| crystal | symmetry | system | functional | Mn²⁺ emission energy (r2SCAN+U) [eV] |
|---|---|---|---|---|
| GaZn2MgLiO5 | P21 | ion: Mn2+, site: Mg | r2SCAN+U, scaled to measurement | 2.41 |
| PbCaI4 | C2/m | - | r2SCAN+U, scaled to measurement | 1.92 |
| wolframite-type WZnO4 | - | - | r2SCAN+U, scaled to measurement | 1.68 |
| Be4CaSrN4 | P-3m1 | - | r2SCAN+U, scaled to measurement | 1.62 |